We ran r2SCAN+U+rVV10 on Cs2MnInCl6 (R-3m, rhombohedral) and found that its avg. Bader vol. (Cs) is 38.0 Å³, its avg. Bader vol. (Mn) is 11.5 Å³, its avg. Bader vol. (In) is 19.8 Å³ and its avg. Bader vol. (Cl) is 31.1 Å³.
When Ba3SrBiO6 (R-3, rhombohedral) is calculated with hybrid DFT (HSE06), the ion-clamped dielectric constant is 4.08, the refractive index n is 2.02, the linear birefringence is 0.035, the sub-gap reflectivity R is 0.114 and the electronic polarisability is 24.6 Å³ per formula unit.